Simulation summary

Pd6Au5Zn [Cmmm, no. 65] by DFT (r2SCAN) => bulk modulus K 163 GPa
Zr4Si3Sb5 [P-4m2, no. 115] by DFT (r2SCAN) => bulk modulus K 106 GPa
Y2CoPdO6 [P21/c, no. 14] by r²SCAN+U => bulk modulus K 184 GPa
K3RbCu2Sb2 [Pm, no. 6] by MACE-MPA-0 (machine-learned potential) => bulk modulus K 20 GPa
NdSe2 [P21/c] by DFT (r2SCAN) => bulk modulus K 71 GPa
TaMo15 [Pm-3m, no. 221] by PET-OMAD-S (machine-learned potential) => bulk modulus K 254 GPa
K2Au2SnS4 [P-1, no. 2] by r²SCAN+rVV10 => bulk modulus K 23 GPa
Zn2Sn3O8 [P63mc] by DFT (r2SCAN) => bulk modulus K 141 GPa
Pd5AuAs [P4/mmm, no. 123] by DFT (r2SCAN) => bulk modulus K 163 GPa
Bi5Al3Br12 [R-3c] by r²SCAN+rVV10 => bulk modulus K 19 GPa
LaWB4 [Pbam, no. 55] by DFT (r2SCAN) => bulk modulus K 202 GPa
TiVWB6 [P-6m2, no. 187] by DFT (r2SCAN) => bulk modulus K 288 GPa
Li3BO3 [P21/c] by DFT (r2SCAN) => bulk modulus K 80 GPa
Sc4Rh2Cu [R-3m, no. 166] by DFT (r2SCAN) => bulk modulus K 106 GPa
ErPt3Al5 [Pnma, no. 62] by DFT (r2SCAN) => bulk modulus K 145 GPa
CaBi2O3(TeO3) [R3, no. 146] by DFT (r2SCAN) => bulk modulus K 43 GPa